Compound; Symmetry; Case; Theory; Remark; Result; expt.
ZnSn₂O₅; #63; p-type transport; r2SCAN with spin–orbit coupling; -; "peak thermoelectric power factor per relaxation time at 600 K 54 ×10¹⁰ W/(m K² s); peak thermoelectric power factor per relaxation time at 900 K 68 ×10¹⁰ W/(m K² s)"; -
Ge2AsS2; C2/m; electrons; HSE06 with spin–orbit coupling; -; "thermoelectric power at 900 K and a carrier density of 1e+18 cm⁻³ 14 uV/K; thermoelectric power at 900 K and a carrier density of 1e+19 cm⁻³ 14 uV/K; thermoelectric power at 900 K and a carrier density of 1e+20 cm⁻³ 15 uV/K; thermoelectric power at 900 K and a carrier density of 1e+21 cm⁻³ 22 uV/K"; -
Cu₂CdSnTe₄; #121; p-type transport; r2SCAN with spin–orbit coupling; The undoped crystal's own electrons and holes change the coefficient by 10 μV/K or more up to 10¹⁹ per cm³ at 300 K, up to 10²⁰ at 600 K and up to 10²⁰ at 900 K, and the second set's often at heavier doping and lower temperature too. Those values, of which some even have their sign reversed, hang on the gap, and on giving electrons and holes the same relaxation time. r2SCAN usually makes a gap too narrow. HSE06 gives these bands a gap of 0.51 eV; "thermoelectric power at 300 K and a carrier density of 1e+18 cm⁻³ -42 uV/K; thermoelectric power at 300 K and a carrier density of 1e+19 cm⁻³ 168 uV/K; thermoelectric power at 300 K and a carrier density of 1e+20 cm⁻³ 92 uV/K; thermoelectric power at 300 K and a carrier density of 1e+21 cm⁻³ 33 uV/K"; -
Ag2MnPbSe4; I-42m; -; PET-OMat-S (machine-learned potential); -; wavenumber of the lowest-lying optical phonon at the Brillouin zone centre (negative if imaginary) 33.70 cm^-1; -
ZrRu₂Sn; #225; -; PET-OMAD-S (machine-learned potential); without LO-TO splitting; ω_max(Γ) 217 cm^-1; -
Ba₃SnTeS₄; #63; Al incorporated on the Sn sublattice; r2SCAN+rVV10 with HSE06 band edges; further charges may be stable; "E_ZPL (electron capture, initial charge 0) 2.24 eV; relaxation energy for electron capture in charge state 0 0.52 eV; average phonon energy for electron capture in charge state 0 16 meV; lower bound on the electron–phonon coupling strength (Huang–Rhys S) for electron capture at defect charge 0 31.9; classical barrier for electron capture by multiphonon emission at a center of charge 0 1.44 eV; PL band maximum ħω_max for radiative capture of a CBM electron in charge state 0 1.72 eV"; -
Sc₃AsP₂; #62; -; r²SCAN; -; DOS at EF 0.11 per eV per atom; -
CsNaCdS₂; #156; -; PBEsol; doubtful; "mean electronic dielectric constant ε∞ 4.880; Tr(κL)/3 at 300 K 1.504 W/m-K; 300 K lattice thermal conductivity (LTC) transverse to the c axis 1.537 W/m-K; c-axis κ_lat at 300 K 1.439 W/m-K; Tr(κL)/3 at 300 K with zero isotopic mass variance 1.507 W/m-K; long-wavelength index of refraction (isotropic average) 2.209"; -
Ti₂CuGe; #123; using the Ti₂CuSn cell parameters; r²SCAN; without LO-TO splitting; ω_max(Γ) 284 cm^-1; -
(112̄0) MoPd₃ surface; #166; thickness t = 4.1 Å; r²SCAN; -; density of states within about 0.2 eV of the Fermi energy 1.253 states/eV per atom; -
ScNi; #63; -; r²SCAN; metallic, and in good metals electrons carry most of the heat; "bulk modulus divided by modulus of rigidity 3.37; longitudinal acoustic velocity 5.17 km/s; transverse acoustic velocity 2.39 km/s; average sound velocity 2.69 km/s; TD 315 K; minimum lattice thermal conductivity 0.86 W/m-K"; -
In₃Ga₃P₅As; #6; Sn incorporated on the Ga sublattice (site 1 of 3), site fraction 1/6; HSE06; doubtful: it includes the strain energy of another functional's geometry; energy of substitution 1.67 eV; -
YAu₂In; #225; using the ZrAu₂In cell parameters; HSE06; -; wavenumber of the lowest-lying optical phonon at the Brillouin zone centre (negative if imaginary) 81.96 cm^-1; -
(001) Sr₅Si₃ surface; #140; terminated by Si over 2 Sr and, on the other side, terminated by 2 Sr over SrSi₂; r²SCAN; -; "average surface energy 0.84 J m-2; mean tensile surface stress τ (in-plane average) -0.7 N/m"; -
BST50; #123; -; HSE06; -; calculated energy gap 3.27 eV; Ba0.5Sr0.5TiO3 (alloy, Pm-3m): optical gap 3.05 eV (film, spin-coated at 5500 rpm on Si, annealed at 850 C, Tauc plot from reflectance)
Sr2Ca2Sb2O; I4/mmm; at 300 K; r2SCAN+rVV10; -; "phonon frequency at which cumulative κ_lat reaches 50% of the total 56 cm^-1; phonon frequency at which cumulative κ_lat reaches 90% of the total 182 cm^-1"; -
Hf₂Mo; #12; -; SevenNet-l3i5 (machine-learned potential); doubtful: it relaxed to a cell whose proportions differ from the given one's by over 8%; wavenumber of the lowest-lying optical phonon at the Brillouin zone centre (negative if imaginary) 80.97 cm^-1; -
Na₂MnCl₅; #63; -; r2SCAN+U+rVV10; -; "Mn 3d PDOS per atom integrated over occupied states 5.0; occupied Mn 3d band center relative to the valence band maximum -3.40 eV; Cl 3p PDOS per atom integrated over occupied states 5.6; occupied Cl 3p band center relative to the valence band maximum -1.57 eV"; -
MnAl₂Se₂S₂; #5; 600 K; r²SCAN; -; "wavenumber below which modes carry 50% of the heat in a polycrystal with 100 nm grains 52 cm^-1; wavenumber below which modes carry 90% of the heat in a polycrystal with 100 nm grains 125 cm^-1"; -
Pd₅InSi; #123; -; r²SCAN; -; "Si 3p PDOS per atom integrated over occupied states 2.7; band center ε_3p − EF of occupied Si states -4.07 eV"; -
In2Ga3AsSb4; Imm2; (010) surface, 8.8 Å film; r2SCAN+D4; -; E_vac − E_CBM 4.18 eV; -
luzonite-type In₃GaAs₄; #215; Mg incorporated on the Ga sublattice, Δμ at the growth limit of lowest defect ΔHf; r2SCAN+rVV10 with HSE06 band edges; -; E_form (EF at midgap) 0.40 eV; -
Sr₂(OH)₂IBr; #8; -; r²SCAN; -; volume 22.6 Å³ per atom; -
CdZnO₂; #115; 300 K; r²SCAN; -; "wavenumber below which modes carry 50% of the heat in a polycrystal with 100 nm grains 78 cm^-1; wavenumber below which modes carry 90% of the heat in a polycrystal with 100 nm grains 164 cm^-1"; -